Computed values

Tl2PuCl6 in C2/m / r2SCAN+rVV10 / electron effective mass along a direction 16° from the reciprocal axis c* 6.2 m₀ / b-axis electron effective mass 19 m₀
ZrIrAl5 in P4/mmm / DFT (r2SCAN) / modulus of rigidity 79.1 GPa / Young's modulus 197 GPa / Poisson ratio (ν) 0.24 / ρ 5.84 g cm⁻³ / bulk modulus (K) 127 GPa / universal anisotropic index 0.14
AgGaTeSe in I2_12_12_1 / r2SCAN+rVV10 / C44 19.9 GPa / C55 16.9 GPa / C66 24.8 GPa
SnSTe in P6_3mc / HSE06+D3(BJ) (remark: without LO-TO splitting) / highest phonon wavenumber at q = 0 (without LO–TO splitting) 300 cm⁻¹
Na2BO2(OH) in Pnma, negative charge carriers (e⁻) / r2SCAN + SOC / thermoelectric power at 300 K and a carrier density of 1e+18 cm⁻³ -410 uV/K / thermoelectric power at 300 K and a carrier density of 1e+19 cm⁻³ -219 uV/K / thermoelectric power at 300 K and a carrier density of 1e+20 cm⁻³ -71 uV/K
Al4B6O15 in R3, for T = 600 K / DFT (r2SCAN) / size of cubic forces relative to harmonic forces in per cent for classical thermal motion 16 / percent of heat-carrying phonon scattering due to four-phonon processes 11 / coherences' conductivity κC as a percentage of total lattice thermal conductivity 14
(001)-oriented Fe3Co7 surface in P4/mmm / r2SCAN+rVV10 / γ_surf 3.1 J/m2
ScPSe in Pnma / DFT (r2SCAN) / optical dielectric constant (real part, 633 nm) 17 / imaginary part of the relative permittivity at 633 nm 11
olivine-type Mg2SiS4 in Pnma, Si on S's site, site 8d at 0.17 0.52 0.25 / r2SCAN with HSE06 band edges (remark: further charges may be stable) / full width at half maximum of the emission band at 300 K for hole capture at charge 0 0.45 eV
TeSe5 in C2, negative charge carriers (e⁻) / HSE06 + SOC / maximum power factor per unit relaxation time (PF/τ) for Seebeck magnitudes ≥ 100 μV/K at 300 K 4.0 ×10¹⁰ W/(m K² s) / maximum power factor per unit relaxation time (PF/τ) for Seebeck magnitudes ≥ 100 μV/K at 600 K 25 ×10¹⁰ W/(m K² s)
TiV2S6 in P-31m / hybrid DFT (HSE06) / total magnetic moment per atom 0.2 μB per atom
SrIn4Ga3 in P4/mmm, substitutional Tl on the Ga site (5-fold site), 1 of 12 replaced / DFT (r2SCAN) / cell length a 4.980 Å / c-axis length 8.219 Å / average distance from the dopant site to its nearest neighbor 2.644 Å / atomic volume change ΔΩ/Ω0 1.715 %
Li2ZnSnSe4 in Pc, antisite Li on the Zn sublattice, under the most favorable growth conditions for the defect / r2SCAN with HSE06 band edges / formation energy for EF in the middle of the band gap 0.09 eV
Li3Mg5SnAs3 in R3m / DFT (r2SCAN) / hull distance 34 meV atom⁻¹ / cohesive energy Ec 2.80 eV per atom / ρ 3.16 g cm⁻³ / formation energy with SOC -0.702 eV per atom
rhombohedral Sr3P2O8 (01-12)/cubic PbSe (110) / r2SCAN+rVV10 / work of interfacial separation 0.47 J/m2 / shortest distance across the interface 2.70 Å / interfacial dipole shift -1.02 eV
Zr2Ru3Si4 in C2/c / DFT (r2SCAN) / average Bader charge of Zr 1.59 e / average Bader charge of Ru -1.06 e / average Bader charge of Si 0.00 e
MgRuO4 in P2/c / PBEsol+U / high-frequency dielectric constant ε∞ 13.9 / ionic contribution to the dielectric constant 11.5 / refr. index 3.73 / optical birefringence 0.750 / optical reflectivity at photon energies below Eg 0.334 / electronic contribution to the polarizability 12.4 Å³ per formula unit
La2ScPd2 in P4/mbm / DFT (r2SCAN) / interband ε2 at 3 eV 10 / interband ε2 at 5 eV 5.6
BaW2TeO9 in P2_1, Te monovacancy, under the most favorable growth conditions for the defect / r2SCAN with HSE06 band edges / formation energy at the VBM for charge state +1 3.41 eV / formation energy at the VBM for charge state 0 4.70 eV / formation energy at the VBM for charge state -1 7.28 eV / formation energy at the VBM for charge state -2 8.86 eV / formation energy at the VBM for charge state -3 11.29 eV / formation energy at the VBM for charge state -4 13.59 eV
Fe7Co5PtNi in P4mm / N12 / average DOS within approximately ±0.4 eV of the Fermi level 1.038 states/eV per atom / electron spin polarization in an energy window around EF -66.83 % / largest on-site spin moment 2.687 μ_B
C24H24MnN6O4 in P-1 / r2SCAN+rVV10 / electric field gradient Vzz at Mn 1.95 ×10²¹ V/m² / EFG asymmetry parameter η at the Mn site 0.30 / modulus of the manganese nuclear quadrupole coupling e²Qq/h 15.6 MHz / highest-frequency Mn NQR line 4.59 MHz
SrMgCu4 in F-43m / DFT (r2SCAN) / C_abs/V of a small sphere in water (400–700 nm) 29 μm²/μm³ / C_abs/V of a small sphere in water (700–1350 nm) 4.8 μm²/μm³
boron carbide (B13C2) / DFT (r2SCAN) / unscreened intraband plasma energy 3.23 eV / lowest bare plasma energy over all polarisations 2.68 eV / energy of the lowest plasmon mode 2.06 eV / transparency bandwidth above the plasmon resonance 2.23 eV / solar absorptance at zero transmittance 65 % / light transmittance τv of a 10 nm layer 90 %
Sn2S3 in P2_1/m / r2SCAN and r2SCAN+rVV10 / ε(0) 29
TiPtS2Se2 in P3m1 / r2SCAN+D3(BJ) / atomic volume 21 Å³/atom
Ta2NiPd6 in Fmmm / DFT (r2SCAN) / unscreened intraband plasma energy 3.13 eV / lowest bare plasma energy over all polarisations 2.67 eV / energy of the lowest plasmon mode 9.97 eV / solar absorptance at zero transmittance 40 % / light transmittance τv of a 10 nm layer 17 % / hyperbolic window width 0.00 eV
wurtzite ZnO, zinc divacancy (V_Zn–V_Zn) / PBE0 / binding energy of the complex (isolated defects minus complex) for V_Zn^-2 + V_Zn^-1 ⇌ (V_Zn–V_Zn)^-3 -0.04 eV
CaIn2P2 in P6_3/mmc, substitutional O on the P site / hybrid DFT (HSE06) / ε(−1/−2) − Ev 0.83 eV / Ec − ε(−1/−2) 0.29 eV / ε(−2/−3) − Ev 0.91 eV / Ec − ε(−2/−3) 0.21 eV
NbNi14Sb in P4/mmm / DFT (r2SCAN) / computed electronic band gap Eg with SOC included 0.00 eV
Nb3Co5B2 in P4/mbm / DFT (r2SCAN) / average Bader charge of Nb 1.14 e / average Bader charge of Co -0.44 e / average Bader charge of B -0.61 e
Pr2Mn4GeSiC2 in Amm2 / DFT (r2SCAN) (remark: 4f moments left out) / max. atomic moment 2.62 μ_B / Js 0.00 T / abs((N_↑ − N_↓)/(N_↑ + N_↓)) at EF 0.00 % / E(lowest non-FM order) − E(FM) -100.6 meV per magnetic atom
BaGaSbO5 in C2/c / hybrid DFT (HSE06) / computed bandgap 3.7 eV